{"compound": "La3Fe2H13", "space_group": "R3m", "method": "DFT-r2SCAN", "magnetic moment [μB/formula unit]": 0.00}
{"compound": "HfFe4Pd", "space_group": "F-43m", "method": "WC", "magnetic moment [μB per formula unit]": 8.25}
{"compound": "cubic BaFeO3", "space_group": "Pm-3m", "method": "DFT-HSE06", "magnetic moment per formula unit [μB]": 4.0}
{"compound": "CrPd2Au6", "space_group": "C2/m", "method": "TASK", "remark": "not the ground state", "total spin moment [μB per formula unit]": 4.40}
{"compound": "Rb2AuMnCl6", "space_group": "P-3m1", "method": "DFT-PBEsol", "remark": "another spin order may be lower", "net magnetic moment [μB/formula unit]": 4.10}
{"compound": "CrRhPt4", "space_group": "Fddd", "method": "DFT-r2SCAN", "net magnetic moment [μB per formula unit]": 0.00}
{"compound": "ZrNi4Sn", "space_group": "F-43m", "method": "DFT-r2SCAN", "total magnetic moment per formula unit [μB]": 0.64}
{"compound": "Cs2CaSiO4", "space_group": "Pmn2_1", "method": "DFT-r2SCAN", "net magnetic moment [μB per formula unit]": 0.00}
{"compound": "Y10Rh3Pd27", "space_group": "I4/m", "method": "DFT-r2SCAN", "magnetic moment per formula unit [μB]": 1.90}
{"compound": "Re6OsIr", "space_group": "P-3m1", "method": "DFT-r2SCAN", "net magnetisation per formula unit [μB]": 0.00}
{"compound": "HgMnF6", "space_group": "C2/m", "method": "vdW-DF-cx+SOC", "remark": "another spin order may be lower", "total magnetic moment [μB/formula unit]": 3.00}
{"compound": "IrRhCoCu", "space_group": "P3m1", "method": "revTPSS", "remark": "another spin order may be lower", "M_tot [μB per formula unit]": 3.03}